Calculated properties

Compound	Space group	observed	Functional	Remark	Result
Cl6 Li3 V1	C2, No. 5	-	r²SCAN+U	-	convex hull distance ΔE_hull 7 meV per atom; mass density 2.35 g cm⁻³
F1 I6 Na4 Ni1	Cm, No. 8	-	r²SCAN+U+rVV10	-	convex hull distance ΔE_hull 150 meV per atom; mass density 4.07 g cm⁻³; formation energy per atom including spin-orbit coupling -1.151 eV atom⁻¹
NaMoH2F8	Cccm	-	r²SCAN+U	-	convex hull distance ΔE_hull 0.0 meV per atom; mass density 2.89 g cm⁻³
Ge2 O8 Pa1 Y1	I-4m2, No. 119	-	DFT-r2SCAN	-	convex hull distance ΔE_hull 23 meV per atom; cohesion energy 6.31 eV atom⁻¹; mass density 6.23 g cm⁻³; formation energy per atom including spin-orbit coupling -2.904 eV atom⁻¹
C1 Cl2 Hg2 N2	P21/c, No. 14	-	DFT-r2SCAN	-	convex hull distance ΔE_hull 296 meV per atom; cohesion energy 3.07 eV atom⁻¹; mass density 5.96 g cm⁻³; formation energy per atom including spin-orbit coupling -0.113 eV atom⁻¹
Cl5 Fr6	C2/m, No. 12	-	r²SCAN+rVV10	-	convex hull distance ΔE_hull 63 meV per atom; mass density 4.69 g cm⁻³; formation energy per atom including spin-orbit coupling -1.999 eV atom⁻¹
Ca3 S2 Se1	P-3m1, No. 164	-	DFT-r2SCAN	-	convex hull distance ΔE_hull 7 meV per atom; cohesion energy 4.86 eV atom⁻¹; mass density 3.03 g cm⁻³
F4 Fe1 Sn1	P21/c, No. 14	-	r²SCAN+U	-	convex hull distance ΔE_hull 102 meV per atom; mass density 4.94 g cm⁻³; formation energy per atom including spin-orbit coupling -2.369 eV atom⁻¹
Rb2BeGeSe4	Fddd	-	r²SCAN+rVV10	-	convex hull distance ΔE_hull 29 meV per atom; cohesion energy 3.53 eV atom⁻¹; mass density 3.98 g cm⁻³
Bi1 Cl7 Tl4	C2/m, No. 12	-	r²SCAN+rVV10	-	convex hull distance ΔE_hull 64 meV per atom; cohesion energy 2.95 eV atom⁻¹; mass density 5.80 g cm⁻³; formation energy per atom including spin-orbit coupling -1.098 eV atom⁻¹
Cs3 Dy1 Nd2 O6	C2/m, No. 12	-	DFT-r2SCAN	4f levels left out	convex hull distance ΔE_hull 8 meV per atom; mass density 6.65 g cm⁻³
RbBiCrI6	C2	-	r²SCAN+U+rVV10	-	convex hull distance ΔE_hull 53 meV per atom; mass density 4.64 g cm⁻³; formation energy per atom including spin-orbit coupling -0.714 eV atom⁻¹
Fe9 O16 Ti3	P-1, No. 2	-	r²SCAN+U	-	convex hull distance ΔE_hull 10 meV per atom; mass density 4.84 g cm⁻³
F4 Li1 Na3	Cmmm, No. 65	-	DFT-r2SCAN	-	convex hull distance ΔE_hull 38 meV per atom; cohesion energy 4.01 eV atom⁻¹; mass density 2.83 g cm⁻³
C7H15BF3N3O3S	P-1, No. 2	-	r²SCAN+rVV10	-	convex hull distance ΔE_hull 362 meV per atom; cohesion energy 4.27 eV atom⁻¹; mass density 1.60 g cm⁻³
Ba2 F7 La1	Cm, No. 8	-	DFT-r2SCAN	-	convex hull distance ΔE_hull 58 meV per atom; cohesion energy 5.68 eV atom⁻¹; mass density 5.44 g cm⁻³
Pb1 Te2	Pa-3, No. 205	-	r²SCAN+rVV10	-	convex hull distance ΔE_hull 69 meV per atom; cohesion energy 2.96 eV atom⁻¹; mass density 6.77 g cm⁻³; formation energy per atom including spin-orbit coupling -0.205 eV atom⁻¹
Sb2Te2Se	Pnma	-	r²SCAN+rVV10	-	convex hull distance ΔE_hull 93 meV per atom; cohesion energy 2.76 eV atom⁻¹; mass density 5.61 g cm⁻³; formation energy per atom including spin-orbit coupling -0.096 eV atom⁻¹
Au1 Ba1 La1	Cmcm, No. 63	-	DFT-r2SCAN	-	convex hull distance ΔE_hull 101 meV per atom; cohesion energy 3.63 eV atom⁻¹; mass density 7.56 g cm⁻³; formation energy per atom including spin-orbit coupling -0.505 eV atom⁻¹
Cl8 In1 Na6	Fm-3m, No. 225	-	DFT-r2SCAN	-	convex hull distance ΔE_hull 54 meV per atom; cohesion energy 3.16 eV atom⁻¹; mass density 2.48 g cm⁻³
B2 Cu1 O6 Sn1	P-1, No. 2	-	DFT-r2SCAN	-	convex hull distance ΔE_hull 47 meV per atom; cohesion energy 5.64 eV atom⁻¹; mass density 5.15 g cm⁻³; formation energy per atom including spin-orbit coupling -1.975 eV atom⁻¹
At2 Si1 Sm2	R-3m, No. 166	-	r²SCAN+rVV10	4f levels left out	convex hull distance ΔE_hull 0.0 meV per atom; mass density 7.08 g cm⁻³; formation energy per atom including spin-orbit coupling -1.119 eV atom⁻¹
K1 O2	Immm, No. 71	K1 O2 (tetragonal, I4/mmm): density = 2.14 g/cm³ (298 K)	DFT-r2SCAN	-	convex hull distance ΔE_hull 0.0 meV per atom; cohesion energy 3.12 eV atom⁻¹; mass density 2.34 g cm⁻³
Br2 Ca3 Cu2 O4	I4/mmm, No. 139	-	r²SCAN+rVV10	-	convex hull distance ΔE_hull 0.0 meV per atom; cohesion energy 4.81 eV atom⁻¹; mass density 4.54 g cm⁻³
lawsonite (CaAl2Si2O7(OH)2·H2O)	Pnma, No. 62	CaAl2(Si2O7)(OH)2(H2O) (lawsonite, Cmcm): density = 3.09 g/cm³ (specific gravity)	DFT-r2SCAN	-	convex hull distance ΔE_hull 0.0 meV per atom; cohesion energy 5.53 eV atom⁻¹; mass density 3.10 g cm⁻³
Ba1 Bi2 S4	Cmcm, No. 63	-	r²SCAN+rVV10	-	convex hull distance ΔE_hull 32 meV per atom; cohesion energy 3.86 eV atom⁻¹; mass density 5.96 g cm⁻³; formation energy per atom including spin-orbit coupling -0.953 eV atom⁻¹
C18H15BrO3	P-1, No. 2	-	r²SCAN+rVV10	-	convex hull distance ΔE_hull 208 meV per atom; cohesion energy 5.12 eV atom⁻¹; mass density 1.68 g cm⁻³
Cl6 Ge2 Hg1 Tl2	P-1, No. 2	-	r²SCAN+rVV10	-	convex hull distance ΔE_hull 70 meV per atom; cohesion energy 2.88 eV atom⁻¹; mass density 5.04 g cm⁻³; formation energy per atom including spin-orbit coupling -0.891 eV atom⁻¹
Ag2 As2 O7	C2/c, No. 15	-	DFT-r2SCAN	-	convex hull distance ΔE_hull 48 meV per atom; cohesion energy 3.71 eV atom⁻¹; mass density 4.98 g cm⁻³
BeHBr	Cmc21	-	r²SCAN+rVV10	-	convex hull distance ΔE_hull 0.0 meV per atom; cohesion energy 3.20 eV atom⁻¹; mass density 3.05 g cm⁻³
Bi2 O5 Pd1	Pnma, No. 62	-	DFT-r2SCAN	-	convex hull distance ΔE_hull 106 meV per atom; cohesion energy 3.77 eV atom⁻¹; mass density 8.42 g cm⁻³; formation energy per atom including spin-orbit coupling -0.806 eV atom⁻¹
Sr6CdSn(BO3)6	R-3	-	DFT-r2SCAN	-	convex hull distance ΔE_hull 0.0 meV per atom; cohesion energy 6.06 eV atom⁻¹; mass density 4.62 g cm⁻³; formation energy per atom including spin-orbit coupling -2.823 eV atom⁻¹